Crystal	Space group	Case	experiment	Theory	Result
BiPt2PdTe	P21/m, No. 11	-	-	GGA-PBEsol	formation energy -0.17 eV per atom
rock salt ZnO	-	-1.5% uniaxial strain parallel to [001]	unstrained ZnO (P63mc): band gap 3.2 eV (300 K)	DFT-LDA	computed smallest direct gap 2.731 eV